DFT results

Within PET-OMat-S (machine-learned potential), IrGe2 (Pnnm, No. 58) is found to have a cell volume (Z = 2) of 105.5 Å³.
Within r2SCAN meta-GGA, Sr2La2ZnW2O12 (R-3, No. 148) is found to have a cell volume (hexagonal axes, 57 atoms) of 738.1 Å³.
Rb4OI2 (I4/mmm) was studied in r²SCAN+rVV10, where its cell volume (Z = 2) equals 544.0 Å³.
In5N2PAs2 (Imm2, No. 44) was studied in N12, where its cell volume (20 atoms) equals 432.0 Å³.
CuInZrSe2S (Pnma, No. 62) was studied in r²SCAN+rVV10, where its cell volume (24 atoms) equals 544.8 Å³.
Within HISS, SrAg2Al2 (P4/nmm) is found to have a cell volume of 223.3 Å³ and a number of formula units Z of 2.
zinc-blende ZnO was studied in DFT (PBE), where its cell volume equals 98.57 Å³ and its number of atoms in the cell equals 8.
AgYS2 (Fd-3m) was studied in r2SCAN meta-GGA, where its cell volume (Z = 16) equals 1386 Å³ and its volume per atom equals 21.66 Å³.